barium gallium selenide (Ba2GaSe) (Cmcm) by DFT (PBEsol) → unit cell volume (Z = 4) 572.4 Å³, volume per atom 35.78 Å³